First-principles data

We ran SevenNet-l3i5 (machine-learned potential) on ErRbK$_{2}$I$_{6}$ (R3) and found that its Hill-averaged shear modulus G$_{H}$ is 1.89 GPa, its Young's modulus (Voigt–Reuss–Hill average) is 5.13 GPa, its elastic modulus C$_{11}$ is 8.66 GPa, its elastic modulus C$_{12}$ is 5.43 GPa, its elastic modulus C$_{13}$ is 5.15 GPa and its elastic modulus C$_{33}$ is 6.98 GPa.
When TaB$_{2}$(0001)/AlN(11$\bar{2}$0), fit 3 is calculated with r2SCAN+rVV10 (remark: this method failed a lab check: work of separation), the work of separation is 2.66 J m-2.